Calculated properties

compound & space group & theory & avg. Im ε$_{inter}$ for λ from 800 to 2500 nm \\
\hline
Sc-Cu-In compound Sc$_{3}$Cu$_{2}$In & P4/mmm & r2SCAN & 16 \\
Zr$_{5}$Sn$_{3}$P (zirconium tin phosphide) & P6$_{3}$/mcm & r2SCAN & 27 \\
Hf$_{4}$PtN$_{2}$ (hafnium platinum nitride) & Cmcm & r2SCAN & 32 \\
Mn-Rh-Ga compound MnRh$_{4}$Ga$_{5}$ & P4/mmm & r2SCAN & 34 \\
Hf-Ru compound Hf$_{3}$Ru$_{2}$ & P4/mmm & r2SCAN & 35 \\
Zr-Zn compound Zr$_{4}$Zn & I4/m & r2SCAN & 52 \\
Zr$_{4}$ZnC$_{2}$ (zirconium zinc carbide) & Cmcm & r2SCAN & 28 \\
Hf2SnC MAX phase & P63/mmc & r2SCAN & 21 \\
Ti$_{10}$Ga$_{3}$As$_{3}$ (titanium gallium arsenide) & P$\bar{6}$2m & r2SCAN & 34 \\
La$_{2}$Pd$_{4}$SnP$_{3}$ (lanthanum palladium tin phosphide) & P$\bar{4}$m2 & r2SCAN & 28 \\
Ti-Ir-Al compound TiIr$_{2}$Al$_{8}$ & Immm & r2SCAN & 22 \\
Ag-Au-Sn compound Ag$_{2}$Au$_{6}$Sn & C2/m & r2SCAN & 46 \\
La-Ru-Zn compound La$_{2}$Ru$_{2}$Zn & C2/c & r2SCAN & 36 \\
Y4GeSe2S & P2/m & r2SCAN & 7.2 \\
Y-Ru-Cu compound Y$_{3}$RuCu$_{2}$ & P4/mmm & r2SCAN & 27 \\
Hf$_{2}$IrB$_{2}$ (hafnium iridium boride) & P4/mbm & r2SCAN & 19 \\
PdCu5Au6 & Immm & r2SCAN & 15 \\
La-Cu-Al compound LaCuAl & Pnma & r2SCAN & 35 \\
Co4Ni4Rh & I4/mmm & r2SCAN & 45 \\
Ca2AgGe2Si & Fmmm & r2SCAN & 14 \\
Ca-Rh-Ag compound Ca$_{2}$RhAg & P4/mmm & r2SCAN & 45 \\
LaCuAgSi$_{2}$ (lanthanum copper silver silicide) & I$\bar{4}$m2 & r2SCAN & 20 \\
Y$_{2}$Sc$_{2}$CSb$_{2}$ & I4/mmm & r2SCAN & 17 \\
HfZrPd$_{2}$Cu$_{2}$In$_{2}$ & P$\bar{4}$m2 & r2SCAN & 26 \\